Computed values

formula & space group & case & functional & remark & average transverse strain [%] \\
\hline
InSiO$_3$ & #162 & uniaxial strain ∥ [1$\bar{1}$00]: -2% & DFT-HSE06 & - & 0.614 \\
ordered ZnS$_{0.5}$Te$_{0.5}$ & #115 & uniaxial strain ∥ [001]: +0.8% & DFT-r2SCAN & - & -0.280 \\
ScGaAlN$_3$ & #107 & uniaxial strain ∥ [001]: -0.8% & DFT-r2SCAN & - & 0.261 \\
UFeGa$_5$ & #123 & uniaxial strain ∥ [110]: +3% & DFT-PBEsol & doubtful & -0.728 \\
RaSrSTe & #160 & uniaxial strain ∥ [0001]: +1% & DFT-r2SCAN & - & -0.304 \\
TiPtSe$_2$Te$_2$ & #156 & uniaxial strain ∥ [1$\bar{1}$00]: +3% & r²SCAN+D3(BJ) & - & -1.341 \\
Sb$_2$Se$_2$Te & #166 & uniaxial strain ∥ [0001]: -1% & rev-vdW-DF2 & - & 0.245 \\
Pd$_4$Se & #114 & uniaxial strain ∥ [001]: +3.6% & DFT-r2SCAN & - & -1.433 \\
Ca$_3$As$_2$P & #189 & uniaxial strain ∥ [0001]: +0.75% & DFT-r2SCAN & - & -0.134 \\
Sn$_2$GePb & #122 & uniaxial strain ∥ [001]: +0.75% & DFT-r2SCAN & - & -0.249 \\
β-InSe & - & uniaxial strain ∥ [0001]: +1% & r²SCAN+D3(BJ) & - & -0.109 \\